CuIn5Te8 (P-42m), at 600 K
functional: r2SCAN+rVV10
cutoff frequency for 50% of the phonon heat transport: 25 1/cm
cutoff frequency for 90% of the phonon heat transport: 52 1/cm